DFT results

Task: estimate the r2SCAN+rVV10 result for Cs3Pb2PaTe6 [C2/m].
Answer: volume 41.1 Å³/atom

Q: What does r2SCAN+rVV10 give for Ba2ScAlTe5 [Cmc21]?
A: The nearest neighbours (Al–Te) is 2.57 Å, the nearest neighbours (Sc–Te) is 2.84 Å and the nearest neighbours (Ba–Te) is 3.43 Å.